First-principles data

When ScLaGe (P4/nmm) is calculated with r²SCAN, the total magnetic moment per atom is 0.58 μB per atom.
We ran PBEsol on ordered Ge$_{0.75}$Si$_{0.25}$ (P$\bar{6}$m2) (remark: without LO-TO splitting) and found that its top zone-centre optical mode is 450 1/cm.